Task: estimate the PBEsol result for NaLiClBr (R3m, no. 160).
Answer: volume of the conventional unit cell (hexagonal axes) 250.6 Å³ and number of formula units Z 3

Q: What does r2SCAN give for Sc3NaO2N2 (R-3m, no. 166)?
A: The unit-cell volume (hexagonal axes, Z = 3) is 276.5 Å³.

Q: What does PBEsol give for Cu4PbCaO6 (Pmm2, no. 25)?
A: The unit cell volume (12 atoms) is 155.8 Å³.

Q: What does PBEsol give for Ni3PdMn2 (P2/m, no. 10)?
A: The unit cell volume is 72.25 Å³ and the number of formula units Z is 1.

Task: estimate the r2SCAN+rVV10 result for AlCo2Ge2 (P2/m, no. 10).
Answer: unit cell volume 130.5 Å³ and number of formula units Z 2

Q: What does PBEsol give for MgZrZn2 (Fm-3m)?
A: The conventional cell volume is 273.7 Å³, the number of atoms in the cell is 16 and the volume per atom is 17.11 Å³.

Q: What does LDA give for BeAg2SiSe4 (I-4)?
A: The volume of the conventional unit cell is 338.9 Å³, the number of formula units Z is 2 and the volume per atom is 21.18 Å³.

Q: What does r2SCAN give for GaHoO3 (Pnma, no. 62)?
A: The unit cell volume is 217.8 Å³, the number of atoms in the cell is 20 and the volume per atom is 10.89 Å³.

Task: estimate the PBE result for CdLi2SiSe4 (I-4, no. 82).
Answer: volume of the unit cell (Z = 2) 399.1 Å³

Q: What does MACE-MPA-0 (machine-learned potential) give for Al5CuO8 (Pmna, no. 53)?
A: The volume of the conventional unit cell (Z = 2) is 267.1 Å³ and the volume per atom is 9.538 Å³.

Task: estimate the HSEsol result for Cu8Be15Ga8AlTe32 (P-4).
Answer: unit-cell volume 1576 Å³ and number of formula units Z 1

Task: estimate the r2SCAN result for Al4GaP2As3 (I-4m2, no. 119).
Answer: cell volume V 437.4 Å³ and number of formula units Z 2

Task: estimate the r2SCAN result for FeYGe2 (P21/m, no. 11).
Answer: cell volume (8 atoms) 146.2 Å³

Task: estimate the vdW-DF-C09 result for Hf3Te2 (I4/mmm, no. 139).
Answer: conventional cell volume 239.2 Å³ and number of atoms in the cell 10

Q: What does r2SCAN+U give for sodium tetrahydroxocuprate (Pna21, no. 33)?
A: The cell volume (Z = 4) is 395.6 Å³.

Task: estimate the LDA result for Ge3BiGaTe6 (R3m, no. 160).
Answer: unit cell volume (hexagonal axes, Z = 3) 902.1 Å³ and volume per atom 27.34 Å³

Task: estimate the MACE-MPA-0 (machine-learned potential) result for iron diantimonide (I4/mcm, no. 140).
Answer: conventional cell volume (12 atoms) 238.6 Å³

Q: What does r2SCAN+rVV10 give for NbIn3S6 (Imm2, no. 44)?
A: The unit-cell volume (Z = 8) is 1806 Å³.

Task: estimate the PET-MAD-S 1.6 (machine-learned potential) result for GaAl3O6 (R-3).
Answer: unit cell volume (hexagonal axes) 278.2 Å³ and number of formula units Z 3

Q: What does PET-OMat-S (machine-learned potential) give for GdN (Fm-3m)?
A: The cell volume V (8 atoms) is 124.2 Å³.

Task: estimate the LDA result for HgTi2Br4 (C2/m, no. 12).
Answer: unit cell volume 360.4 Å³, number of atoms in the cell 14 and volume per atom 25.74 Å³

Task: estimate the r2SCAN result for AlTi4CN2 (P-6m2, no. 187).
Answer: conventional cell volume 92.65 Å³ and number of formula units Z 1

Q: What does LDA give for discandium carbide (P-3m1, no. 164)?
A: The volume of the conventional unit cell (Z = 1) is 50.96 Å³.

Q: What does r2SCAN give for RbPtO6I (P312)?
A: The volume of the conventional unit cell (9 atoms) is 149.3 Å³.